Calculated properties

Compound  Space group  Case  Theory  Remark  Result
elemental silicon-I  -  complex of a substitutional gallium impurity and carbon at an interstitial site (Ga_Si–C_i)  hybrid DFT (HSE06)  the host may rearrange around Ga_Si–C_i(+1)  total spin moment for q = +1 0 μB
cubic diindium trioxide  -  complex of zinc replacing indium and a vacancy on the indium sublattice (ZnIn–VIn)  hybrid DFT (HSE06)  the host may rearrange around Zn_In–v_In(+1); another spin is within 0.1 eV  total spin moment for q = +1 3 μB
cubic scandium sesquioxide  Ia-3, No. 206  complex of nitrogen replacing oxygen and zirconium replacing scandium (NO–ZrSc)  hybrid DFT (HSE06)  -  total spin moment for q = +3 1 μB; total spin moment for q = +2 0 μB; total spin moment for q = +1 1 μB; total spin moment for q = 0 0 μB; total spin moment for q = -2 0 μB
theta-aluminum(III) oxide  -  complex of magnesium replacing aluminum and nitrogen replacing oxygen (MgAl–NO)  hybrid DFT (HSE06)  -  total spin moment for q = +2 0 μB; total spin moment for q = +1 1 μB; total spin moment for q = 0 0 μB; total spin moment for q = -1 1 μB; total spin moment for q = -2 0 μB